* HfCu2P2 (hafnium copper phosphide) [P-3m1]: r2SCAN unit cell volume (Z = 1) 75.95 Å³
* Sr2HfTiO6 (strontium hafnium titanium oxide) [Fm-3m]: r2SCAN volume of the unit cell 516.0 Å³, number of formula units Z 4, volume per atom 12.90 Å³
* Ba2CaIr3O12 [C2/m]: r2SCAN unit cell volume 502.2 Å³, number of formula units Z 2
* AlPO4 [C2/c]: r2SCAN volume of the conventional unit cell 3292 Å³, number of atoms in the cell 144